Computed values

| Formula | Symmetry | Method | Remark | Result |
|---|---|---|---|---|
| Ba2 Bi1 O6 Ru1 | R-3 | r²SCAN | - | cell volume (hexagonal axes, Z = 3) 457.2 Å³ |
| Mg5 Pt1 Zn4 | P4/mmm | r²SCAN | - | cell volume V (10 atoms) 169.4 Å³ |
| Cs3 F7 Si1 | P4/mbm | r²SCAN | - | unit cell volume 420.9 Å³; number of formula units Z 2; volume per atom 19.13 Å³ |
| Mg3CdZnTe5 | R3m | r²SCAN | - | unit cell volume (hexagonal axes) 991.5 Å³; number of formula units Z 3 |
| Cr1 F3 | R-3c | GGA-PBEsol | - | volume of the unit cell (hexagonal axes) 280.1 Å³; number of atoms in the cell 24 |
| Ba1 Hg1 K1 Sb1 | F-43m | r²SCAN | - | cell volume V (16 atoms) 575.0 Å³ |
| Al2 Mg1 Te6 Zn2 | C2 | r²SCAN+rVV10 | - | volume of the unit cell (Z = 2) 673.6 Å³ |
| F6 H1 Np1 | C2/m | r²SCAN+rVV10 | - | volume of the conventional unit cell (16 atoms) 211.5 Å³; volume per atom 13.22 Å³ |
| Ag1 Al1 Hg2 Te4 | I-42m | HSE | - | volume of the unit cell 528.2 Å³; number of formula units Z 2 |
| Ba3 In1 Zn1 | Cmcm | r²SCAN+rVV10 | - | volume of the conventional unit cell 823.2 Å³; number of formula units Z 4 |
| ThB6 | Pm-3m | r²SCAN | - | conventional cell volume 69.37 Å³; number of atoms in the cell 7 |
| Cd1 Ga4 Sb4 Se1 | R3m | rev-vdW-DF2 | - | volume of the unit cell (hexagonal axes) 882.6 Å³; number of formula units Z 3 |
| Ag1 Au1 Br6 Na8 | Immm | GGA-PBEsol | - | cell volume (32 atoms) 845.6 Å³ |
| KSnBr3 | Cmcm | r²SCAN+rVV10 | - | unit-cell volume (20 atoms) 658.4 Å³ |
| Ge1 Se2 Sn1 | Pm | vdW-DF3-opt2 | - | volume of the unit cell 99.88 Å³; number of formula units Z 1 |
| macedonite (PbTiO3) | - | GGA-PBE | doubtful: it relaxed to a cell whose proportions differ from the given one's by over 8% | unit cell volume 70.30 Å³; number of atoms in the cell 5 |